Computed values

TaGeSi (Cm) by r²SCAN -> unit cell volume (24 atoms) 367.0 Å³, volume per atom 15.29 Å³
GaIn2As3 (I-4m2) by SCAN -> unit cell volume (Z = 2) 315.9 Å³
antifluorite SnMg2 (Fm-3m) by MS2 -> unit cell volume (12 atoms) 310.0 Å³, volume per atom 25.83 Å³
Ru2LaSb2 (I4/mmm) by r²SCAN -> unit cell volume (10 atoms) 220.3 Å³
MgBa2TeO6 (Fm-3m) by HSE -> cell volume V 534.2 Å³, number of formula units Z 4, volume per atom 13.36 Å³
Cd2HgZn3S6 (P3m1) by r²SCAN -> cell volume 270.0 Å³, number of atoms in the cell 12
InAuSc2 (P4/mmm) by vdW-DF3-opt1 -> unit cell volume 81.53 Å³, number of formula units Z 1, volume per atom 20.38 Å³
Ru4NiPt3P4 (P-43m) by r²SCAN -> volume of the unit cell (Z = 1) 168.5 Å³, volume per atom 14.04 Å³